DFT results

Formula	Symmetry	Case	Method	Bulk modulus [GPa]	experimental value
Ba5SrS2Se4	C2/m	-	PET-OMAD-S (machine-learned potential)	41	-
SrCu<sub>3</sub>O<sub>4</sub>	Pm-3n	-	r2SCAN meta-GGA	155	-
MgGeS<sub>2</sub>	P4/mmm	-	DFT (PBEsol)	75	-
CuMoO4	P21/m	-	r2SCAN+rVV10	57	CuMoO4 (α, P-1): bulk modulus = 67 GPa (second-order Birch-Murnaghan fit, B' fixed at 4, high-pressure powder XRD)
BiGeTe<sub>3</sub>	P2<sub>1</sub>/m	-	r2SCAN+rVV10	32	-
Fe<sub>2</sub>Bi<sub>3</sub>	R-3c	-	r2SCAN meta-GGA	56	-
SiGeS<sub>4</sub>	I-4	1/1 superlattice	DFT (PBEsol)	24	-
Sr<sub>5</sub>Se<sub>4</sub>Te	Immm	-	PET-OMat-S+D3(BJ) (machine-learned potential)	41	-
MgInSbTe	R3m	-	r2SCAN+rVV10	42	-
Sc<sub>2</sub>Bi	P4/nmm	-	r2SCAN meta-GGA	68	-
PuOsB2	Pnma	-	r2SCAN meta-GGA	219	-
EuRu<sub>4</sub>Sb<sub>12</sub>	Im-3	-	r2SCAN meta-GGA	101	-
LiNdS<sub>2</sub>	I4<sub>1</sub>/amd	-	r2SCAN+rVV10	54	-
Os<sub>4</sub>GeSi<sub>5</sub>	P2<sub>1</sub>2<sub>1</sub>2	-	r2SCAN meta-GGA	235	-
MgPtCu<sub>4</sub>	F-43m	-	r2SCAN meta-GGA	150	-
CaZn<sub>3</sub>Sb<sub>8</sub>O<sub>16</sub>	P2	-	r2SCAN+rVV10	43	-
double perovskite LiLa<sub>2</sub>TaO<sub>6</sub>	-	-	MACE-MPA-0 (machine-learned potential)	97	-
MgCd<sub>3</sub>S<sub>2</sub>Se<sub>2</sub>	R3m	-	DFT (PBEsol)	55	-
La<sub>6</sub>As<sub>5</sub>Te	C2/m	-	r2SCAN+rVV10	70	-
Ti<sub>5</sub>P<sub>3</sub>	P6<sub>3</sub>/mcm	-	DFT (PBEsol)	165	-
Y<sub>2</sub>Ga	I4/mcm	-	MACE-MPA-0 (machine-learned potential)	52	-
Zn<sub>2</sub>PtO<sub>4</sub>	P4<sub>1</sub>22	-	r2SCAN meta-GGA	179	-
RbCaF3	Pm-3m	-	vdW-DF-cx	50	bulk modulus = 50.33 GPa (perovskite, 298 K, adiabatic, ultrasonic pulse)
sodium chlorate	P2<sub>1</sub>3	-	BEEF-vdW	26	bulk modulus = 25.58 GPa (cubic, 298 K, adiabatic, from single-crystal constants, ultrasonic pulse)
YMg<sub>4</sub>Zn	Pmma	-	r2SCAN meta-GGA	47	-
zinc carbazate	Pc	-	r2SCAN+rVV10	30	-
TiCrC<sub>2</sub>	P6<sub>3</sub>/mmc	-	DFT (PBEsol)	315	-
TiNb<sub>3</sub>Al<sub>4</sub>	Pm	-	DFT (PBEsol)	144	-
Zr3Be3Si2B	P-62m	-	r2SCAN meta-GGA	152	-
LuSc<sub>3</sub>S<sub>4</sub>F<sub>4</sub>	I4mm	-	SevenNet-0+D3(BJ) (machine-learned potential)	126	-
TiTa<sub>3</sub>Si<sub>2</sub>	Fmm2	-	PET-OMat-S (machine-learned potential)	194	-
LiTa2Ru3	P4/mmm	-	DFT (PBEsol)	205	-